Computed values

monoclinic TlPHS3 (C2/m) was studied in r2SCAN, where its energy separation between the two highest valence bands equals 0.00 eV.